With PET-OMat-S (machine-learned potential), we obtain for Rb₃RhH₆ [Fm3̄m, no. 225] a Voigt–Reuss–Hill shear modulus of 13.13 GPa, an aggregate Young's modulus Y (VRH) of 32.67 GPa, an elastic tensor component C11 of 44.43 GPa, an elastic tensor component C12 of 9.62 GPa, an elastic tensor component C44 of 10.87 GPa and a Hill-averaged Poisson ratio of 0.243. With PET-OMat-S (machine-learned potential), we obtain for Ti₂Fe₂Rh₂GaAl [P4̄m2, no. 115] a Voigt–Reuss–Hill shear modulus of 105.5 GPa, an aggregate Young's modulus Y (VRH) of 266.7 GPa, an elastic tensor component C11 of 328.1 GPa, an elastic tensor component C12 of 119.4 GPa, an elastic tensor component C13 of 116.8 GPa and an elastic tensor component C33 of 330.6 GPa. With PBEsol, we obtain for CaInGeH [P3m1, no. 156] a Voigt–Reuss–Hill shear modulus of 31.66 GPa, an aggregate Young's modulus Y (VRH) of 77.65 GPa, an elastic tensor component C11 of 117.4 GPa, an elastic tensor component C12 of 39.09 GPa and an elastic tensor component C13 of 22.48 GPa. With PET-OMat-S (machine-learned potential), we obtain for Mg3Ag2Zn [Cmmm] a Voigt–Reuss–Hill shear modulus of 25.13 GPa, an aggregate Young's modulus Y (VRH) of 65.69 GPa, a Hill-averaged Poisson ratio of 0.307, an aggregate compressional wave velocity V_P of 4.103 km/s, a polycrystalline transverse sound velocity of 2.166 km/s and a Θ_D (elastic) of 273.6 K. Calculations on NbW₃Ru₂C₃ [P3m1, no. 156] with PET-MAD-S 1.6 (machine-learned potential) yield a Voigt–Reuss–Hill shear modulus of 80.34 GPa, an aggregate Young's modulus Y (VRH) of 219.1 GPa, an elastic tensor component C11 of 356.8 GPa, an elastic tensor component C12 of 230.7 GPa, an elastic tensor component C13 of 192.4 GPa and an elastic tensor component C33 of 478.3 GPa. Calculations on gadolinium pyrosilicate [C2/m, no. 12] with SevenNet-l3i5+D3(BJ) (machine-learned potential) yield a Voigt–Reuss–Hill shear modulus of 50.63 GPa, an aggregate Young's modulus Y (VRH) of 134.9 GPa, a Hill-averaged Poisson ratio of 0.333, an aggregate compressional wave velocity V_P of 6.125 km/s, a polycrystalline transverse sound velocity of 3.067 km/s and a Θ_D (elastic) of 429.8 K. Calculations on CaCuBi [F4̄3m, no. 216] with PET-OMAD-S (machine-learned potential) yield a Voigt–Reuss–Hill shear modulus of 34.67 GPa, an aggregate Young's modulus Y (VRH) of 85.24 GPa, an elastic tensor component C11 of 104.1 GPa, an elastic tensor component C12 of 26.71 GPa, an elastic tensor component C44 of 32.21 GPa and a Hill-averaged Poisson ratio of 0.229. Calculations on MgPt₆Sn [P4/mmm, no. 123] with MACE-MPA-0 (machine-learned potential) yield a Voigt–Reuss–Hill shear modulus of 62.85 GPa, an aggregate Young's modulus Y (VRH) of 169.5 GPa, an elastic tensor component C11 of 245.0 GPa, an elastic tensor component C12 of 153.7 GPa, an elastic tensor component C13 of 158.9 GPa and an elastic tensor component C33 of 245.3 GPa. Calculations on Ca₅In [C2/m, no. 12] with PET-OMat-S (machine-learned potential) yield a Voigt–Reuss–Hill shear modulus of 12.10 GPa, an aggregate Young's modulus Y (VRH) of 29.83 GPa, a Hill-averaged Poisson ratio of 0.233, an aggregate compressional wave velocity V_P of 3.874 km/s, a polycrystalline transverse sound velocity of 2.286 km/s and a Θ_D (elastic) of 224.9 K. With PBEsol, we obtain for Cs₂CdZrO₄ [I4̄, no. 82] a Voigt–Reuss–Hill shear modulus of 11.74 GPa, an aggregate Young's modulus Y (VRH) of 32.19 GPa, an elastic tensor component C11 of 83.92 GPa, an elastic tensor component C12 of 31.70 GPa and an elastic tensor component C13 of 38.63 GPa. With PET-OMAD-S (machine-learned potential), we obtain for half-Heusler ScNiBi a Voigt–Reuss–Hill shear modulus of 57.58 GPa, an aggregate Young's modulus Y (VRH) of 143.2 GPa, an elastic tensor component C11 of 176.2 GPa, an elastic tensor component C12 of 51.38 GPa, an elastic tensor component C44 of 54.57 GPa and a Hill-averaged Poisson ratio of 0.243. With MACE-MPA-0 (machine-learned potential), we obtain for CaMg₂Zn₃ [P4/mmm, no. 123] a Voigt–Reuss–Hill shear modulus of 19.18 GPa, an aggregate Young's modulus Y (VRH) of 49.56 GPa, an elastic tensor component C11 of 45.43 GPa, an elastic tensor component C12 of 34.29 GPa, an elastic tensor component C13 of 33.16 GPa and an elastic tensor component C33 of 72.25 GPa. Calculations on NbNi₂Al₃ [P4/mmm, no. 123] with PET-OMat-S (machine-learned potential) yield a Voigt–Reuss–Hill shear modulus of 81.64 GPa, an aggregate Young's modulus Y (VRH) of 208.4 GPa, an elastic tensor component C11 of 258.6 GPa, an elastic tensor component C12 of 89.15 GPa, an elastic tensor component C13 of 126.0 GPa and an elastic tensor component C33 of 200.5 GPa. Calculations on Rb₂ScSbS₄ [P2/m, no. 10] with PBEsol yield a Voigt–Reuss–Hill shear modulus of 28.65 GPa, an aggregate Young's modulus Y (VRH) of 71.64 GPa, a Hill-averaged Poisson ratio of 0.250, an aggregate compressional wave velocity V_P of 4.732 km/s and a polycrystalline transverse sound velocity of 2.730 km/s. With PET-OMat-S+D3(BJ) (machine-learned potential), we obtain for K₅HBr₄ [I4/mmm, no. 139] a Voigt–Reuss–Hill shear modulus of 8.34 GPa, an aggregate Young's modulus Y (VRH) of 20.95 GPa, an elastic tensor component C11 of 25.35 GPa, an elastic tensor component C12 of 15.62 GPa, an elastic tensor component C13 of 3.22 GPa and an elastic tensor component C33 of 34.40 GPa. With MACE-MPA-0 (machine-learned potential), we obtain for NiZn2Al6 [P-62m] a Voigt–Reuss–Hill shear modulus of 25.43 GPa, an aggregate Young's modulus Y (VRH) of 68.74 GPa, an elastic tensor component C11 of 131.6 GPa, an elastic tensor component C12 of 58.96 GPa, an elastic tensor component C13 of 68.67 GPa and an elastic tensor component C33 of 74.31 GPa. With PET-OMat-S (machine-learned potential), we obtain for Ge₃Si₂C [P3m1, no. 156] a Voigt–Reuss–Hill shear modulus of 52.21 GPa, an aggregate Young's modulus Y (VRH) of 129.2 GPa, an elastic tensor component C11 of 147.1 GPa, an elastic tensor component C12 of 46.25 GPa, an elastic tensor component C13 of 40.99 GPa and an elastic tensor component C33 of 189.6 GPa. With PBEsol, we obtain for RbB₂NbO₆ [R3̄, no. 148] a Voigt–Reuss–Hill shear modulus of 31.64 GPa, an aggregate Young's modulus Y (VRH) of 78.33 GPa, an elastic tensor component C11 of 200.0 GPa, an elastic tensor component C12 of 21.93 GPa and an elastic tensor component C13 of 34.81 GPa. Calculations on B₇N₆As [R3m, no. 160] with PET-OMat-S (machine-learned potential) (remark: doubtful: the cell is unstable against strain in DFT) yield a Voigt–Reuss–Hill shear modulus of 80.66 GPa, an aggregate Young's modulus Y (VRH) of 202.8 GPa, an elastic tensor component C11 of 652.1 GPa, an elastic tensor component C12 of 139.7 GPa, an elastic tensor component C13 of 3.16 GPa and an elastic tensor component C33 of 112.8 GPa. Calculations on HgMgSe₂ [I4̄2d, no. 122] with PBEsol yield a Voigt–Reuss–Hill shear modulus of 14.38 GPa, an aggregate Young's modulus Y (VRH) of 39.30 GPa, an elastic tensor component C11 of 58.83 GPa, an elastic tensor component C12 of 43.10 GPa, an elastic tensor component C13 of 43.91 GPa and an elastic tensor component C33 of 62.15 GPa. With PET-OMat-S (machine-learned potential), we obtain for K₂Na₂Cd₄BiAs₃ [I4mm, no. 107] a Voigt–Reuss–Hill shear modulus of 10.25 GPa, an aggregate Young's modulus Y (VRH) of 26.58 GPa, a frequency of the highest optical mode at Γ in the computed cell of 158.6 cm⁻¹, an enthalpy of mixing ΔH_mix from the P4mm end members KNaCd₂Bi₂ and KNaCd₂As₂ of 18.18 meV per atom, a Hill-averaged Poisson ratio of 0.296 and an aggregate compressional wave velocity V_P of 2.697 km/s. Calculations on MnAu₅ [C2/m, no. 12] with PET-OMat-S (machine-learned potential) yield a Voigt–Reuss–Hill shear modulus of 20.49 GPa, an aggregate Young's modulus Y (VRH) of 58.34 GPa, a Hill-averaged Poisson ratio of 0.424, an aggregate compressional wave velocity V_P of 3.066 km/s, a polycrystalline transverse sound velocity of 1.116 km/s and a Θ_D (elastic) of 145.3 K. With EAM (force field), we obtain for CoNi₃Cu₂ [Pmn2₁, no. 31] a Voigt–Reuss–Hill shear modulus of 68.21 GPa, an aggregate Young's modulus Y (VRH) of 177.3 GPa, a Hill-averaged Poisson ratio of 0.299, an aggregate compressional wave velocity V_P of 5.191 km/s, a polycrystalline transverse sound velocity of 2.777 km/s and a Θ_D (elastic) of 411.1 K. Calculations on LaPtAs [P63/mmc] with SevenNet-0 (machine-learned potential) yield a Voigt–Reuss–Hill shear modulus of 21.90 GPa, an aggregate Young's modulus Y (VRH) of 61.10 GPa, an elastic tensor component C11 of 160.2 GPa, an elastic tensor component C12 of 120.8 GPa, an elastic tensor component C13 of 69.58 GPa and an elastic tensor component C33 of 97.54 GPa.